formula	space group	functional	remark	result
chalcopyrite AgAlS2	-	DFT (PBE)	-	volume of the unit cell (16 atoms) 346.6 Å³
CaGeO3 wollastonite	P-1	DFT (PBEsol)	-	conventional cell volume (Z = 6) 433.3 Å³
NaHf8Cu4Si8As4Te2Se2Cl	P4/nmm	r²SCAN+rVV10	-	unit cell volume (Z = 2) 1070 Å³
NbGe2Sb	P3m1	DFT (LDA)	-	unit cell volume (Z = 3) 283.1 Å³; volume per atom 23.59 Å³
tetragonal FeLiPt2	P4/mmm	DFT (PBEsol)	not the ground state	unit cell volume (Z = 1) 52.95 Å³
trigonal C2Ge2Si3Zr	P3m1	DFT (PBE)	-	unit cell volume 121.1 Å³; number of atoms in the cell 8; volume per atom 15.13 Å³
triclinic Fe5O12P2	P-1	r²SCAN+U	-	unit cell volume (19 atoms) 206.3 Å³
rhombohedral Al4AsP2Sb	R3m	PET-OMAD-S (machine-learned potential)	-	volume of the unit cell (hexagonal axes) 551.6 Å³; number of atoms in the cell 24
hexagonal NW	P6_3/mmc	SevenNet-l3i5 (machine-learned potential)	-	unit-cell volume (Z = 2) 40.58 Å³
tetragonal As	P4_2/mnm	SCAN+rVV10	-	volume of the unit cell (4 atoms) 79.31 Å³
tetragonal BiLa2N	P4/nmm	r²SCAN+rVV10	-	unit cell volume (Z = 2) 219.8 Å³
tetragonal NiPd2Sc3	P4/mmm	hybrid DFT (HSE06)	-	cell volume 103.3 Å³; number of atoms in the cell 6
monoclinic Cu2HfMg2O8Si	C2/m	DFT (PBEsol)	-	cell volume 294.8 Å³; number of formula units Z 2; volume per atom 10.53 Å³
GaSF	Pnnm	HSE06+D3	-	volume of the conventional unit cell (12 atoms) 215.9 Å³
BSe	P-3m1	r²SCAN+D3(BJ)	-	unit cell volume 65.55 Å³; number of formula units Z 2
trigonal Cd2MgO3	P-3m1	r²SCAN+rVV10	-	conventional cell volume (6 atoms) 70.62 Å³; volume per atom 11.77 Å³
monoclinic Ca2CdSi2Zn	C2/m	PET-MAD-S 1.6 (machine-learned potential)	-	cell volume 538.5 Å³; number of atoms in the cell 24
monoclinic Ca3Ni2Si4	C2/m	DFT (r2SCAN)	-	conventional cell volume (Z = 2) 354.8 Å³; volume per atom 19.71 Å³
orthorhombic Hg4MgSe4Te2Zn	C222	DFT (r2SCAN)	-	unit cell volume 709.4 Å³; number of formula units Z 2
triclinic Se3Si2	P-1	r²SCAN+rVV10	-	volume of the conventional unit cell 1124 Å³; number of atoms in the cell 40
SnCSi2O8	C2	MACE-MPA-0 (machine-learned potential)	-	unit cell volume (Z = 2) 303.4 Å³; volume per atom 12.64 Å³
hexagonal Pt5Sn	P-62m	hybrid DFT (HSE06)	-	unit-cell volume 95.16 Å³; number of formula units Z 1
monoclinic AsCuNP	C2	DFT (PBEsol)	-	unit cell volume (Z = 4) 228.2 Å³; volume per atom 14.26 Å³
orthorhombic MoPt2Ta	Cmmm	PET-OMAD-S (machine-learned potential)	-	unit cell volume 122.5 Å³; number of atoms in the cell 8